First-principles data

With PET-OMat corrected by PBE, by thermodynamic integration, we obtain for C14 ZrAl2 a T_m (DFT-corrected potential) of 1834 K, a ΔH_fus (DFT-corrected potential) of 91.5 kJ/mol and a ΔV_fus/V (interatomic potential with DFT correction) of 9.3 %. When it is measured, the melting point is 1645 °C.